crystal, symmetry, system, method, remark, result
CsYBeF6, "P2_1/m, monoclinic", -, r2SCAN, -, Be-site V_zz 0.047 ×10²¹ V/m²; EFG asymmetry (Be) 0.87; modulus of the beryllium nuclear quadrupole coupling e²Qq/h 0.060 MHz; highest pure quadrupole resonance frequency of beryllium 0.034 MHz
(NO)2(B2F7)(BF4), C2, -, HSE06, -, calculated electronic band gap 5.2 eV
Cu4In2Sn, "R-3m, rhombohedral", at 12 GPa, PBEsol, -, cell volume per atom 15 Å3/atom
BaCu2V2O8, P-1, -, HSE06, -, maximum absolute local magnetic moment on Cu (atomic-sphere integration) 0.75 μ_B
ScInN2, Pmm2, -, PET-OMat-S (machine-learned potential), -, bulk modulus K 177 GPa
KTiTaO5, "Pnma, orthorhombic", -, r2SCAN, -, mean K Bader volume 20.3 Å3; mean Ti Bader volume 7.1 Å3; mean Ta Bader volume 9.5 Å3; mean O Bader volume 15.1 Å3
ThAs2 (001) surface, "P2_1/m, monoclinic", -, RPBE, -, RPBE adsorption energy of N 0.81 eV
monoclinic HfO2, P21/c, N on O's site next to interstitial H, PBE0, the host may rearrange around N_O–H_i(+6); N_O–H_i(+6) may not be converged; the host may rearrange around N_O–H_i(+5); N_O–H_i(+5) may not be converged, E(+6/+5) - E_VBM 0.69 eV
Ir4PdAl5, P4/mmm, -, r2SCAN, -, "CIELAB lightness L* 74; yellowness (b*) 10; CIE 1976 a,b chroma 11"
rhombohedral CsGeBr3, "R3m, rhombohedral", electrons, r2SCAN + SOC, -, Seebeck coefficient S at T = 300 K and doping concentration 1e+18 cm⁻³ -340 uV/K; Seebeck coefficient S at T = 300 K and doping concentration 1e+19 cm⁻³ -176 uV/K; Seebeck coefficient S at T = 300 K and doping concentration 1e+20 cm⁻³ -95 uV/K; Seebeck coefficient S at T = 300 K and doping concentration 1e+21 cm⁻³ -41 uV/K
TmN (100) (Fm-3m)/CdP2 (100) (Pna2_1) junction, -, -, r2SCAN+rVV10, -, interface separation energy 0.834 J m-2; shortest nearest-neighbor distance across the interface 2.29 angstrom; interfacial dipole shift -1.12 eV
Sc11Nb3O24, "P1, triclinic", "H interstitial, at the defect's most favorable μ limit", r2SCAN with HSE06 band edges, -, formation energy in the +1 charge state with the Fermi level at the valence band maximum -2.07 eV; formation energy in the -1 charge state with the Fermi level at the valence band maximum 5.27 eV
BaSrPtO3, "C2/m, monoclinic", -, r2SCAN, -, modulus of rigidity 52.6 GPa; Young's modulus 135 GPa; Poisson's coefficient ν 0.29; crystal density 7.88 g/cc; bulk modulus −V(∂P/∂V) 100 GPa; A_U 0.88
MnGa2Si3, "P-4m2, tetragonal", -, r2SCAN, -, enthalpy of formation 0.0 eV/atom
MgMn3O(PO4)3, P21/m, -, HSE06, -, calculated minimum direct band gap 2.93 eV
hcp Tc, P63/mmc, (20-21) surface, r2SCAN, -, surface energy γ 2.9 J m-2
Ge2VBr6, C2/m, -, r2SCAN+U+rVV10, -, closest V–Br contact distance 2.65 angstrom; closest Ge–Br contact distance 2.74 angstrom
C2H10BN, "P2_1/c, monoclinic", at 1.5 GPa, PBEsol+D3(BJ), doubtful, hole conductivity effective mass (directional harmonic mean) 2.735 m_e
Co4CuGa11, "P2/m, monoclinic", -, r2SCAN, -, calculated electronic band gap 0.0 eV
ordered Hg0.25Cd0.75Te, "P-4m2, tetragonal", Hg vacancy, HSE06, further charges may be stable, E(+2/0) - E_VBM 0.19 eV; E_CBM - E(+2/0) 0.92 eV; E(0/−2) - E_VBM 0.50 eV; E_CBM - E(0/−2) 0.61 eV
K2WCl6, "C2/m, monoclinic", -, r2SCAN+U+rVV10, -, closest W–Cl contact distance 2.38 angstrom; closest K–Cl contact distance 3.18 angstrom
Th4Ni2C5, "Pmmm, orthorhombic", -, r2SCAN, -, net spin moment 0.0 μB/atom
wurtzite-stannite Cu2ZnGeS4, -, -, r2SCAN, -, C11 133 GPa; C12 61.3 GPa; C13 45.9 GPa; C22 132 GPa; C23 46.9 GPa; C33 168 GPa
KTe2, "I4/mmm, tetragonal", -, r2SCAN+rVV10, -, enthalpy of formation -0.7 eV/atom